## trigonal Sn3S4Se2 in P3m1
evGW0@PBEsol results
calculated min. direct gap: 2.056 eV

## Y2CmN3 in P-3m1
DFT-r2SCAN results
imaginary dielectric function ε_2 (interband only) at 3 eV: 4.7
imaginary dielectric function ε_2 (interband only) at 5 eV: 4.6